Simulation summary

Crystal & Symmetry & Functional & Result \\
\hline
Sr$_2$Pd$_2$Al$_3$ & #12 & r²SCAN & interband ε2 (0.5 eV) 50; interband ε2 (0.75 eV) 39; interband ε2 (1 eV) 29; interband ε2 (1.25 eV) 19; interband ε2 (1.5 eV) 15; interband ε2 (2 eV) 9.5 \\
RhPtSn & #194 & r²SCAN & interband ε2 (3 eV) 11; interband ε2 (5 eV) 9.1 \\
Ta$_6$W & #148 & r²SCAN & interband ε2 (0.5 eV) 79; interband ε2 (0.75 eV) 22; interband ε2 (1 eV) 11; interband ε2 (1.25 eV) 8.3; interband ε2 (1.5 eV) 7.7; interband ε2 (2 eV) 10 \\
Ca$_2$ScAu$_4$Ga$_3$ & #115 & r²SCAN & interband ε2 (3 eV) 6.9; interband ε2 (5 eV) 6.1 \\
YSc$_2$InO & #123 & r²SCAN & interband ε2 (3 eV) 10; interband ε2 (5 eV) 6.7 \\
Rh$_6$Ga$_5$Al & #71 & r²SCAN & interband ε2 (0.5 eV) 11; interband ε2 (0.75 eV) 18; interband ε2 (1 eV) 20; interband ε2 (1.25 eV) 18; interband ε2 (1.5 eV) 17; interband ε2 (2 eV) 12 \\
Ni$_3$CuGa$_2$ & #123 & r²SCAN & interband ε2 (0.5 eV) 50; interband ε2 (0.75 eV) 29; interband ε2 (1 eV) 25; interband ε2 (1.25 eV) 20; interband ε2 (1.5 eV) 18; interband ε2 (2 eV) 13 \\
Y4SiSe3 & Pm-3m & r²SCAN & interband ε2 (0.5 eV) 25; interband ε2 (0.75 eV) 15; interband ε2 (1 eV) 4.4; interband ε2 (1.25 eV) 6.2; interband ε2 (1.5 eV) 5.8; interband ε2 (2 eV) 5.9 \\
V$_3$Fe$_4$Ga & #166 & r²SCAN & interband ε2 (0.5 eV) 71; interband ε2 (0.75 eV) 53; interband ε2 (1 eV) 51; interband ε2 (1.25 eV) 34; interband ε2 (1.5 eV) 28; interband ε2 (2 eV) 19 \\
YbCo$_2$Si$_2$ & #139 & r²SCAN & interband ε2 (0.5 eV) 55; interband ε2 (0.75 eV) 45; interband ε2 (1 eV) 36; interband ε2 (1.25 eV) 26; interband ε2 (1.5 eV) 20; interband ε2 (2 eV) 14 \\
Ir$_9$In$_5$B$_4$ & #189 & r²SCAN & interband ε2 (0.5 eV) 62; interband ε2 (0.75 eV) 34; interband ε2 (1 eV) 27; interband ε2 (1.25 eV) 24; interband ε2 (1.5 eV) 21; interband ε2 (2 eV) 19 \\
HfPd$_9$Cu$_2$ & #123 & r²SCAN & interband ε2 (0.5 eV) 122; interband ε2 (0.75 eV) 69; interband ε2 (1 eV) 44; interband ε2 (1.25 eV) 34; interband ε2 (1.5 eV) 28; interband ε2 (2 eV) 19 \\
Pr$_3$Ni$_4$Ge$_4$ & #71 & r²SCAN & interband ε2 (3 eV) 9.6; interband ε2 (5 eV) 9.1 \\
PdZn$_3$ & #139 & r²SCAN & interband ε2 (3 eV) 12; interband ε2 (5 eV) 6.5 \\
Ni$_2$Si & #63 & r²SCAN & interband ε2 (3 eV) 8.8; interband ε2 (5 eV) 7.7 \\
VFe$_5$ & #123 & r²SCAN & interband ε2 (0.5 eV) 82; interband ε2 (0.75 eV) 48; interband ε2 (1 eV) 40; interband ε2 (1.25 eV) 32; interband ε2 (1.5 eV) 27; interband ε2 (2 eV) 23 \\
Ca$_3$Zn$_3$Al & #63 & r²SCAN & interband ε2 (3 eV) 6.1; interband ε2 (5 eV) 4.6 \\
Sr$_3$Zn$_7$Al$_2$ & #166 & r²SCAN & interband ε2 (3 eV) 9.8; interband ε2 (5 eV) 4.1 \\
HfSi2 & P6222 & r²SCAN & interband ε2 (0.5 eV) 43; interband ε2 (0.75 eV) 29; interband ε2 (1 eV) 22; interband ε2 (1.25 eV) 20; interband ε2 (1.5 eV) 21; interband ε2 (2 eV) 21 \\
LiPd$_4$HgP & #123 & r²SCAN & interband ε2 (3 eV) 11; interband ε2 (5 eV) 5.1 \\
In & #166 & r²SCAN & interband ε2 (3 eV) 7.8; interband ε2 (5 eV) 1.1 \\
Sc$_4$ZrZn & #123 & r²SCAN & interband ε2 (3 eV) 11; interband ε2 (5 eV) 4.6 \\
SrCuGa$_2$ & #63 & r²SCAN & interband ε2 (0.5 eV) 44; interband ε2 (0.75 eV) 26; interband ε2 (1 eV) 18; interband ε2 (1.25 eV) 17; interband ε2 (1.5 eV) 17; interband ε2 (2 eV) 13 \\
BaInSn$_4$ & #216 & r²SCAN & interband ε2 (3 eV) 9.7; interband ε2 (5 eV) 3.3 \\